r2SCAN gives Ca2LaYAl4Si4 in C2/m a conventional cell volume of 528.7 Å³, a number of formula units Z of 2 and a volume per atom of 22.03 Å³.

PBE gives CuSbSe2O8 in Pm, monoclinic a unit cell volume of 192.3 Å³ and a number of atoms in the cell of 12.

rigid-ion Morse (force field) predicts that ordered ZnSn0.25Ge0.75O3 in Cm, monoclinic has a volume of the conventional unit cell of 578.5 Å³, a number of atoms in the cell of 40 and a volume per atom of 14.46 Å³.

PBE+U predicts that Na2O in Pn-3m has a cell volume V (Z = 2) of 128.4 Å³ and a volume per atom of 21.40 Å³.

vdW-DF3-opt2 predicts that KAs4O6Cl in P6/mmm has a unit cell volume of 214.5 Å³, a number of atoms in the cell of 12 and a volume per atom of 17.88 Å³.

MACE-MPA-0+D3(BJ) (machine-learned potential) predicts that WSSe in P-3m1, trigonal has a unit cell volume of 113.7 Å³ and a number of atoms in the cell of 6.

PBE+U gives NiV3O6F2 in Amm2 a conventional cell volume of 521.3 Å³ and a number of formula units Z of 4.

r²SCAN+rVV10 predicts that Ag2Cd7S8 in I-4m2, tetragonal has a volume of the unit cell (Z = 2) of 836.7 Å³.

r2SCAN gives BaZr2Si8N14 in P3m1 a unit cell volume (Z = 1) of 292.0 Å³.

r2SCAN predicts that ZnGeAs2 in R3m has a volume of the unit cell (hexagonal axes) of 273.3 Å³ and a number of atoms in the cell of 12.

rigid-ion Morse (force field) predicts that barium stannate in P63/mmc, hexagonal has a unit cell volume (Z = 6) of 440.2 Å³.

rev-vdW-DF2 predicts that SnPtSe4 in C2/m, monoclinic has a volume of the conventional unit cell (Z = 4) of 560.8 Å³.

r2SCAN gives magnesium arsenide in R32, rhombohedral a unit-cell volume (hexagonal axes, 15 atoms) of 354.1 Å³.

PBE gives MnFeCo in Fmm2 a volume of the conventional unit cell of 129.7 Å³ and a number of atoms in the cell of 12.

optB88-vdW gives CdSnTe2 in P4mm, tetragonal a unit-cell volume of 133.4 Å³ and a number of formula units Z of 1.

PBEsol gives HgSbSe2 in R-3m a unit cell volume (hexagonal axes, Z = 3) of 297.1 Å³ and a volume per atom of 24.76 Å³.

r2SCAN predicts that double perovskite Ba2DyTaO6 in Fm-3m, cubic has a cell volume of 605.6 Å³ and a number of formula units Z of 4.

r2SCAN gives CeAgGe in P63mc, hexagonal a cell volume (6 atoms) of 138.9 Å³.

r2SCAN predicts that La2AlSi2 in Immm, orthorhombic has a volume of the unit cell (10 atoms) of 236.0 Å³.

r²SCAN+U gives TlCeIn2I6 in R3, rhombohedral a unit cell volume (hexagonal axes) of 1448 Å³ and a number of formula units Z of 3.

PET-MAD-S 1.6+D3(BJ) (machine-learned potential) gives HfRuIBr5 in Cm, monoclinic a cell volume (Z = 2) of 474.0 Å³ and a volume per atom of 29.62 Å³.

SevenNet-l3i5 (machine-learned potential) gives MgHgSe2 in P3m1 a unit cell volume of 115.9 Å³ and a number of formula units Z of 1.

PET-OMAD-S (machine-learned potential) gives PtPd8 in I4/mmm, tetragonal a cell volume of 262.2 Å³, a number of atoms in the cell of 18 and a volume per atom of 14.57 Å³.

LDA predicts that ScZr2Al in P4/mmm, tetragonal has a volume of the unit cell (4 atoms) of 80.39 Å³.